First-principles data

LiCuGa2Se3S in P1
functional: SevenNet-0 (machine-learned potential)
cell volume: 178.1 Å³
number of formula units Z: 1
volume per atom: 22.27 Å³

Ni2InSb3 in P2
functional: r²SCAN+rVV10
cell volume: 1632 Å³
number of formula units Z: 12

Cs3BrI2 in I4/mmm
functional: DFT (PBEsol)
cell volume: 635.5 Å³
number of formula units Z: 2

Ni-W-Al compound Ni2WAl in Pm-3m
functional: DFT (r2SCAN)
cell volume: 199.4 Å³
number of formula units Z: 4

Y2CS in R-3m
functional: DFT (r2SCAN)
cell volume (hexagonal axes, 12 atoms): 228.6 Å³

Mg5Ga4Sn in P4/mmm
functional: DFT (r2SCAN)
cell volume: 195.3 Å³
number of formula units Z: 1

NaAlPH in P63mc
functional: MACE-MPA-0 (machine-learned potential)
cell volume (8 atoms): 136.3 Å³
volume per atom: 17.03 Å³

RbBi2Cl7 in Cmmm
functional: r²SCAN+rVV10
cell volume: 632.8 Å³
number of atoms in the cell: 20

TiWCu in P4/nmm
functional: DFT-LDA
cell volume (6 atoms): 83.46 Å³

Ba2HfTiO6 (barium hafnium titanium oxide) in Amm2
functional: DFT (r2SCAN)
cell volume (20 atoms): 278.2 Å³

Mo-Mn compound Mo3Mn in Cmmm
functional: HSE03
remark: doubtful
cell volume (Z = 2): 123.7 Å³

FePt7N16 in R-3
functional: DFT (r2SCAN)
cell volume (hexagonal axes, 72 atoms): 663.1 Å³

B1 lead sulfide
functional: LAK
cell volume (8 atoms): 227.2 Å³
volume per atom: 28.40 Å³

Ba2PbAs2 (barium lead arsenide) in Cmc21
functional: DFT (PBEsol)
cell volume (Z = 4): 665.7 Å³

NbMoN2 (niobium molybdenum nitride) in R-3m
functional: SevenNet-0 (machine-learned potential)
remark: doubtful: it relaxed to a cell whose proportions differ from the given one's by over 8%
cell volume (hexagonal axes, 12 atoms): 126.0 Å³

MgCo2O4 (magnesium cobaltite) in Pmmn
functional: DFT (PBE)
cell volume (Z = 4): 273.9 Å³

w-BN in P63mc
functional: PBE+D4
cell volume: 23.54 Å³
number of formula units Z: 2

WMoGe2Si2 in Cm
functional: DFT (PBEsol)
cell volume: 169.4 Å³
number of atoms in the cell: 12

atokite (Pd3Sn)
functional: WC
cell volume: 63.44 Å³
number of atoms in the cell: 4

In2GaPSb2 in I-4m2
functional: DFT (PBEsol)
cell volume: 352.5 Å³
number of atoms in the cell: 12

BaZrO3 in I4/mcm
functional: DFT (r2SCAN)
cell volume (Z = 4): 297.4 Å³
volume per atom: 14.87 Å³

Rb2Mg2InCl7 (rubidium magnesium indium chloride) in I4/mmm
functional: r²SCAN+rVV10
cell volume (Z = 2): 634.1 Å³
volume per atom: 26.42 Å³

Mn3N (manganese nitride) in P6322
functional: r²SCAN+rVV10
cell volume: 92.80 Å³
number of formula units Z: 2

K2CaH2I2 in I4/mmm
functional: optB86b-vdW
cell volume (Z = 2): 394.8 Å³